r2SCAN run on thallium lead osmium oxide TlPb₂OsO₆ in No. 14 finished: cell volume per atom = 15.6 Å^3/atom
r2SCAN run on barium aluminum silicide BaAl₂Si₂ in No. 139 finished: number of electrons in occupied 5p states per Ba atom = 6.0, occupied Ba 5p band center relative to the Fermi level = -13.91 eV, number of electrons in occupied 3p states per Al atom = 2.0, occupied Al 3p band center relative to the Fermi level = -4.78 eV, number of electrons in occupied 3p states per Si atom = 3.4, occupied Si 3p band center relative to the Fermi level = -2.55 eV
r2SCAN run on NaInGe₂O₆ in No. 15, T = 600 K finished: a-axis phonon thermal conductivity κph = 1.6 W/(m·K), lattice thermal conductivity along [010] = 1.7 W/(m·K), lattice thermal conductivity κl in the c direction = 2.5 W/(m·K)
r2SCAN with HSE06 band edges run on Ga₇BN₈ in No. 8, N self-interstitial (remark: further charges may be stable) finished: charge-state transition level (3+/2+) under the CBM = 3.19 eV, charge-state transition level (2+/1+) referenced to the VBM = 1.01 eV, charge-state transition level (2+/1+) under the CBM = 2.38 eV, charge-state transition level (1+/0) referenced to the VBM = 1.14 eV, donor ionization energy (1+/0) = 2.25 eV
rVV10 run on ZrPt₂SSe₅ in No. 156 finished: lowest ω_opt(Γ) (< 0 if imaginary) = 25.60 cm⁻¹
r2SCAN run on Ba-Rh-In compound Ba₃Rh₂In₃ in No. 63 finished: main component Vzz of the EFG tensor at Rh = -3.76 ×10²¹ V/m², EFG asymmetry (Rh) = 0.22
r2SCAN+rVV10 with HSE06 band edges run on cubic antiperovskite K₃OI, I self-interstitial, in the growth regime where the defect forms most readily finished: E_form at the VBM (q = 0) = 3.51 eV, E_form at the VBM (q = -1) = 4.35 eV
r2SCAN run on Hf-Pt-Au compound Hf₂Pt₂Au in No. 127 finished: ratio of absorption cross-section to particle volume for a small sphere suspended in water at wavelengths of 400 to 700 nm = 17 μm²/μm³, ratio of absorption cross-section to particle volume for a small sphere suspended in water at wavelengths of 700 to 1350 nm = 6.3 μm²/μm³